First-principles data

| Crystal | Symmetry | Theory | Remark | Energy relative to the composition-weighted average of PrMn2Si2 and PrMn2Ge2 in their I4/mmm forms [meV atom⁻¹] |
|---|---|---|---|---|
| PrMn2SiGe | Cmcm | HSE06 hybrid DFT | doubtful: it includes the strain energy of another functional's geometry | 16.82 |